{"compound": "HfTiRuPtSb2", "space_group": "Cc", "system": "+1.6% [010] uniaxial strain", "method": "PBEsol", "remark": "doubtful", "average electronic part of the relative permittivity": 18.53, "static refractive index n(0) averaged over directions": 4.305}
{"compound": "GaBN2", "space_group": "P-6m2", "method": "LDA", "remark": "doubtful: it relaxed to a cell whose proportions differ from the given one's by over 8%", "m_e* [mₑ]": 0.48}
{"compound": "KCuIn2S4", "space_group": "I-42m", "method": "PBEsol", "theoretical min. direct gap [eV]": 0.24}
{"compound": "C10H17N3O6", "space_group": "P-1", "method": "r2SCAN+rVV10", "N 2p orbital occupancy per atom": 2.0, "occupied N 2p band center relative to the valence band maximum [eV]": -7.89}
{"compound": "AgCd2AlO4", "space_group": "I-42m", "system": "electrons", "method": "r2SCAN + SOC", "remark": "The undoped crystal's own electrons and holes change the coefficient by 10 μV/K or more up to 10¹⁸ per cm³ at 300 K, up to 10¹⁹ at 600 K and up to 10¹⁹ at 900 K, and the second set's often at heavier doping and lower temperature too. Those values hang on the gap, and on giving electrons and holes the same relaxation time. r2SCAN usually makes a gap too narrow. HSE06 gives these bands a gap of 1.34 eV", "S at carrier concentration 1e+18 cm⁻³ and T = 300 K [uV/K]": -295, "S at carrier concentration 1e+19 cm⁻³ and T = 300 K [uV/K]": -131, "S at carrier concentration 1e+20 cm⁻³ and T = 300 K [uV/K]": -37}
{"compound": "Ti5Si4(001)/RuSb2(101) interface", "method": "r2SCAN+rVV10", "remark": "this method failed a lab check: work of separation", "interface separation energy [J/m²]": 3.26}
{"compound": "Ca2Bi", "space_group": "I4/mmm", "method": "r2SCAN+rVV10", "number of interstitial electrons per formula unit": 0.43}
{"compound": "CuAg3Zn12", "space_group": "P4/mmm", "method": "r2SCAN", "real part of the dielectric function at 633 nm": -25, "imaginary part of the dielectric function at 633 nm": 21}
{"compound": "BiHfGe2O8", "space_group": "I-4m2", "method": "r2SCAN", "mean atoms-in-molecules (AIM) basin volume for Bi [Å³]": 13.7, "mean atoms-in-molecules (AIM) basin volume for Hf [Å³]": 9.7, "mean atoms-in-molecules (AIM) basin volume for Ge [Å³]": 8.1, "mean atoms-in-molecules (AIM) basin volume for O [Å³]": 13.6}
{"compound": "Ba2Sr3Al5Ge", "space_group": "P-6m2", "method": "r2SCAN", "mean atoms-in-molecules (AIM) basin volume for Ba [Å³]": 31.5, "mean atoms-in-molecules (AIM) basin volume for Sr [Å³]": 21.6, "mean atoms-in-molecules (AIM) basin volume for Al [Å³]": 28.0, "mean atoms-in-molecules (AIM) basin volume for Ge [Å³]": 54.0}
{"compound": "GaAl2P3", "space_group": "Cc", "method": "r2SCAN", "remark": "signs depend on the cell's orientation", "Pockels tensor component r33 [pm/V]": 1.21, "Pockels tensor component r62 [pm/V]": 0.82, "Pockels tensor component r21 [pm/V]": 0.82, "Pockels tensor component r11 [pm/V]": -0.80, "Pockels tensor component r42 [pm/V]": -0.58, "Pockels tensor component r51 [pm/V]": -0.57}
{"compound": "MgPd4P2", "space_group": "Cmmm", "method": "r2SCAN", "optical reflectivity R at 450 nm [%]": 49, "optical reflectivity R at 550 nm [%]": 48, "optical reflectivity R at 633 nm [%]": 57, "optical reflectivity R at 650 nm [%]": 58}
{"compound": "CsBiIn2Br6", "space_group": "R3", "method": "HISS", "theoretical smallest direct gap [eV]": 3.393, "hole effective mass m_h* harmonically averaged over directions [mₑ]": 1.084, "VRH shear modulus G [GPa]": 1.63, "Hill-averaged Young's modulus [GPa]": 4.68, "elastic stiffness constant C11 [GPa]": 14.09, "elastic stiffness constant C12 [GPa]": 12.68}
{"compound": "α-quartz SiO2", "space_group": "P3221", "system": "C on O's site next to interstitial H", "method": "r2SCAN", "remark": "the host may rearrange around C_O–H_i(-3); C_O–H_i(-3) may not be converged; at or just beyond a band edge in HSE06", "charge-state transition level (3-/-) referenced to the VBM [eV]": 7.24}
{"compound": "Cs2HgPdCl6", "space_group": "I4/mmm", "method": "r2SCAN+rVV10", "B/G ratio": 1.93, "longitudinal wave speed c_L [km/s]": 2.89, "shear wave velocity [km/s]": 1.60, "average speed of sound [km/s]": 1.78, "Debye temperature T_D [K]": 173, "amorphous limit of the lattice thermal conductivity [W/(m K)]": 0.36}
{"compound": "Ca2ZnAsP", "space_group": "Cmc21", "method": "r2SCAN", "powder d_eff [pm/V]": 10.2, "largest nonlinear optical coefficient d with fundamental and second harmonic polarised in the same direction [pm/V]": 20.4, "Miller's rule coefficient Δ [pm/V]": 0.022}